Computed values

infinite-layer SrCuO2 in P4/mmm, tetragonal; HSE06; maximum absolute local magnetic moment on Cu (atomic-sphere integration): 0.64 μB
Tl2CoCl2F2 in C2/m, monoclinic; HSE06; maximum absolute local magnetic moment on Co (atomic-sphere integration): 2.57 μB
CsCeCl4 in Cmcm; HSE06; maximum absolute local magnetic moment on Ce (atomic-sphere integration): 0.98 μB